First-principles data

Compound; Space group; Theory; Result
C34H26; P-1; CHGNet 0.3.0+D3(BJ) (machine-learned potential); conventional cell volume (60 atoms) 548.4 Å³
LiAlO2; Aem2; rigid-ion Morse (force field); conventional cell volume (32 atoms) 310.5 Å³
ZnTe (zinc telluride); -; PET-OMAD-S (machine-learned potential); "conventional cell volume 224.1 Å³; number of atoms in the cell 8"
intermetallic TaAl2; No. 129; mBEEF; conventional cell volume (Z = 2) 103.1 Å³
Rb3LaAs2O6; No. 164; r²SCAN; "conventional cell volume 239.6 Å³; number of atoms in the cell 12; volume per atom 19.97 Å³"
RbLa2InGeTe2; P63/mmc; r2SCAN+rVV10; "conventional cell volume (14 atoms) 480.2 Å³; volume per atom 34.30 Å³"
ordered BeSe0.5Te0.5; No. 122; vdW-DF-cx; "conventional cell volume 316.0 Å³; number of atoms in the cell 16"
SnGeSiO6; No. 3; GGA-PBE; "conventional cell volume 158.9 Å³; number of atoms in the cell 9; volume per atom 17.65 Å³"